According to r2SCAN, monoclinic AgSbS (space group C2/m) (1.5 GPa) has a wavenumber of the lowest-lying optical phonon at the Brillouin zone centre (negative if imaginary) of 26.79 cm^-1. According to PBEsol, orthorhombic Sc₃Ru₂Pt (space group Cmmm) has a wavenumber of the lowest-lying optical phonon at the Brillouin zone centre (negative if imaginary) of 100.9 cm^-1, an electron-phonon coupling constant λ of 0.142 and a 300 K electron mean free path of 23.82 nm. According to SevenNet-0+D3(BJ) (machine-learned potential), α-KrF₂ (space group I4/mmm) has a wavenumber of the lowest-lying optical phonon at the Brillouin zone centre (negative if imaginary) of 62.99 cm^-1. At the PBEsol level, rhombohedral In₂Al₂PAs₃ (space group R3m) shows a wavenumber of the lowest-lying optical phonon at the Brillouin zone centre (negative if imaginary) of 41.95 cm^-1.